r2SCAN predicts that BaCuZnSi2 in I-4m2 has a permittivity at 633 nm (ε1) of 5.8 and a permittivity at 633 nm (ε2) of 14.

r2SCAN gives NbVMo in #107 a permittivity at 633 nm (ε1) of -3.6 and a permittivity at 633 nm (ε2) of 31.

r2SCAN predicts that CaSc₃Ga₄ in #123 has a permittivity at 633 nm (ε1) of 2.9 and a permittivity at 633 nm (ε2) of 25.

r2SCAN gives BaAu₂Al₂ in #139 a permittivity at 633 nm (ε1) of -11 and a permittivity at 633 nm (ε2) of 12.

r2SCAN gives CaLaCuSn in F-43m a permittivity at 633 nm (ε1) of 7.9 and a permittivity at 633 nm (ε2) of 17.

r2SCAN gives Mg4Pd5Au4 in I4/m a permittivity at 633 nm (ε1) of -10 and a permittivity at 633 nm (ε2) of 15.

r2SCAN predicts that MgTiPd2Ga2 in P-3m1 has a permittivity at 633 nm (ε1) of -2.3 and a permittivity at 633 nm (ε2) of 21.

r²SCAN+rVV10 predicts that Ba₂CuAu₃Sb₄ in #115 has a permittivity at 633 nm (ε1) of 6.8 and a permittivity at 633 nm (ε2) of 15.

r2SCAN predicts that Mg4Ir2B3 in C2/m has a permittivity at 633 nm (ε1) of 2.6 and a permittivity at 633 nm (ε2) of 12.

r2SCAN gives Pd₇Cu₂Ag₃ in #69 a permittivity at 633 nm (ε1) of -9.5 and a permittivity at 633 nm (ε2) of 17.

r2SCAN predicts that MgIrIn₄ in #51 has a permittivity at 633 nm (ε1) of -0.80 and a permittivity at 633 nm (ε2) of 32.

r2SCAN predicts that ZrNiIr in #194 has a permittivity at 633 nm (ε1) of 4.5 and a permittivity at 633 nm (ε2) of 24.

r2SCAN predicts that SrAg₂Al₂ in #139 has a permittivity at 633 nm (ε1) of -12 and a permittivity at 633 nm (ε2) of 13.

r2SCAN predicts that Y3MgRu2 in P4/mmm has a permittivity at 633 nm (ε1) of -1.6 and a permittivity at 633 nm (ε2) of 15.

r2SCAN predicts that CaAg2Au4Ga in R-3m has a permittivity at 633 nm (ε1) of -17 and a permittivity at 633 nm (ε2) of 19.

r2SCAN gives ScHfAl6 in P4/mmm a permittivity at 633 nm (ε1) of 8.0 and a permittivity at 633 nm (ε2) of 20.

r²SCAN+rVV10 gives Tl₅Te₃ in #140 a permittivity at 633 nm (ε1) of 21 and a permittivity at 633 nm (ε2) of 15.

r²SCAN+rVV10 predicts that BaSrPtGe in #160 has a permittivity at 633 nm (ε1) of -5.0 and a permittivity at 633 nm (ε2) of 7.3.

r2SCAN gives hcp Lu a permittivity at 633 nm (ε1) of 3.6 and a permittivity at 633 nm (ε2) of 17.

r2SCAN gives Ba₂Mg₆ZnAl in #166 a permittivity at 633 nm (ε1) of -11 and a permittivity at 633 nm (ε2) of 24.

r2SCAN gives Mg₄TaPd₅ in #123 a permittivity at 633 nm (ε1) of -7.6 and a permittivity at 633 nm (ε2) of 15.

r2SCAN predicts that Sr₂Pd₄AuSn₃ in #115 has a permittivity at 633 nm (ε1) of -8.3 and a permittivity at 633 nm (ε2) of 8.6.

r2SCAN gives DyNi₂Ge₂ in #139 a permittivity at 633 nm (ε1) of -0.26 and a permittivity at 633 nm (ε2) of 9.6.

r2SCAN gives SrPdPtAl₂ in #129 a permittivity at 633 nm (ε1) of -11 and a permittivity at 633 nm (ε2) of 12.

r2SCAN predicts that La₂Rh₄Sb₃ in #64 has a permittivity at 633 nm (ε1) of 2.6 and a permittivity at 633 nm (ε2) of 18.

r²SCAN+rVV10 predicts that Na₄LiBi₅ in #123 has a permittivity at 633 nm (ε1) of -12 and a permittivity at 633 nm (ε2) of 1.3.

r2SCAN predicts that Ba₂Ir₃AuSn₄ in #115 has a permittivity at 633 nm (ε1) of -6.5 and a permittivity at 633 nm (ε2) of 14.

r²SCAN+rVV10 predicts that Sr₂Sc₂Bi₂S in #139 has a permittivity at 633 nm (ε1) of 9.5 and a permittivity at 633 nm (ε2) of 9.1.

r2SCAN gives SrRh₂Si in #194 a permittivity at 633 nm (ε1) of -5.0 and a permittivity at 633 nm (ε2) of 17.

r2SCAN predicts that LuZn₃ in #62 has a permittivity at 633 nm (ε1) of -5.5 and a permittivity at 633 nm (ε2) of 21.

r2SCAN predicts that YNi₂Cu₁₀ in #69 has a permittivity at 633 nm (ε1) of -7.8 and a permittivity at 633 nm (ε2) of 17.

r2SCAN gives Ca₂MgSn₈ in #123 a permittivity at 633 nm (ε1) of -26 and a permittivity at 633 nm (ε2) of 21.